Computed values

Compound & Symmetry & Theory & Result \\
\hline
AlIn2As3 & Cmc21 & DFT (PBEsol) & unit cell volume 628.4 Å³; number of atoms in the cell 24; volume per atom 26.18 Å³ \\
Pb2SeTe & P-4m2 & DFT (PBE) & unit cell volume 179.7 Å³; number of atoms in the cell 4 \\
Ir2FeTi & P4/mmm & DFT (r2SCAN) & cell volume V (Z = 1) 55.80 Å³; volume per atom 13.95 Å³ \\
BiSr2Sb2 & Immm & DFT (r2SCAN) & unit cell volume 337.6 Å³; number of formula units Z 2 \\
Zn4MnSe5 & R3m & DFT (PBE) & volume of the unit cell (hexagonal axes) 736.2 Å³; number of formula units Z 3 \\
CsI3 & Pnma & DFT (r2SCAN) & unit cell volume (16 atoms) 799.2 Å³ \\
Co3Mn3As2S & P-62m & DFT (PBE) & unit cell volume (9 atoms) 110.1 Å³ \\
HfZr2C3 & P-3m1 & OFR2 & volume of the unit cell 76.74 Å³; number of formula units Z 1 \\
CuLaSc2 & P4mm & hybrid DFT (HSE06) & volume of the unit cell 98.69 Å³; number of atoms in the cell 4; volume per atom 24.67 Å³ \\
BiP5 & Cm & rev-vdW-DF2 & unit cell volume (12 atoms) 254.6 Å³ \\
M'-TaGdO4 & - & hybrid DFT (HSE06) & unit-cell volume (Z = 2) 151.8 Å³ \\
BN & Fmm2 & r²SCAN+rVV10 & unit cell volume (8 atoms) 70.82 Å³ \\
In2O2ClBr & Pmm2 & MACE-MPA-0+D3(BJ) (machine-learned potential) & unit cell volume 124.9 Å³; number of formula units Z 1 \\
Ag2CuSc & P4mm & SevenNet-0 (machine-learned potential) & cell volume (Z = 1) 70.04 Å³; volume per atom 17.51 Å³ \\
AuCu2RuLa4 & Pmm2 & PET-OMAD-S (machine-learned potential) & cell volume V (Z = 1) 193.1 Å³ \\
Zn2SeTe & R3m & DFT (PBEsol) & volume of the conventional unit cell (hexagonal axes) 301.8 Å³; number of atoms in the cell 12 \\
LaKF4 & P-6m2 & DFT (PBEsol) & volume of the conventional unit cell 81.64 Å³; number of formula units Z 1; volume per atom 13.61 Å³ \\
ZnCdO2 & Pmc21 & hybrid DFT (HSE06) & unit-cell volume 111.7 Å³; number of atoms in the cell 8 \\
BiBa2SbAs & Imm2 & DFT (r2SCAN) & unit cell volume (Z = 2) 347.1 Å³; volume per atom 34.71 Å³ \\
CuSbOS & Pbcm & DFT (r2SCAN) & volume of the unit cell (32 atoms) 553.6 Å³ \\
TaYN2O & Pmc21 & DFT (PBEsol) & unit cell volume (10 atoms) 124.2 Å³ \\
BiYO2Se & Cmcm & r²SCAN+rVV10 & unit cell volume 354.7 Å³; number of atoms in the cell 20 \\
VAlLiO4 & Imma & DFT (r2SCAN) & conventional cell volume 266.8 Å³; number of atoms in the cell 28 \\
NbNI & R-3m & r²SCAN+rVV10 & volume of the unit cell (hexagonal axes, Z = 6) 352.8 Å³ \\